Cs2Ag2SnTe4 (space group Fmm2, #42) | r2SCAN+rVV10 | unit cell volume: 1278 Å³ | number of formula units Z: 4
Li2Ti7Nb6O30 (space group P3) | r²SCAN | unit cell volume: 531.3 Å³ | number of atoms in the cell: 45
VMo2Cr (space group P4/mmm, #123) | r²SCAN | unit cell volume (4 atoms): 55.60 Å³
WTeO6 (space group P4/mbm) | PET-MAD-S 1.6 (machine-learned potential) | unit cell volume: 208.1 Å³ | number of atoms in the cell: 16